First-principles data

## Ag9Cu (C2/m)
r2SCAN meta-GGA results
cell volume: 334.9 Å³
number of formula units Z: 2

## Ti4Sb7Se17 (P1)
r2SCAN+D4 results
cell volume: 1569 Å³
number of formula units Z: 2

## La4Ge3 (I-43d)
r2SCAN+rVV10 results
cell volume: 816.8 Å³
number of atoms in the cell: 28
volume per atom: 29.17 Å³

## LaCd2 (P6/mmm)
PET-OMAD-S (machine-learned potential) results
cell volume: 75.65 Å³
number of atoms in the cell: 3

## In2Al3P3S3 (Pmm2)
PET-OMat-S (machine-learned potential) results
cell volume (Z = 1): 262.4 Å³

## ZrGe2 (P21/m)
mBEEF results
cell volume: 106.5 Å³
number of atoms in the cell: 6

## Y2Zr4C3N3 (P3m1)
r2SCAN meta-GGA results
cell volume: 161.2 Å³
number of formula units Z: 1

## PbHg6Te7 (R3m)
PET-OMAD-S (machine-learned potential) results
cell volume (hexagonal axes): 1517 Å³
number of atoms in the cell: 42
volume per atom: 36.12 Å³

## Sr2Cu2CdO2Se2 (I4/mmm)
r2SCAN meta-GGA results
cell volume (Z = 2): 329.3 Å³

## Sc3Ni4Si4 (Immm)
r2SCAN meta-GGA results
cell volume (22 atoms): 310.0 Å³

## Cs2LiLaI6 (P21/c)
r2SCAN+rVV10 results
cell volume: 876.2 Å³
number of atoms in the cell: 20

## TlZn3RhSe5 (P3m1)
HSE06 hybrid DFT results
cell volume (Z = 1): 230.9 Å³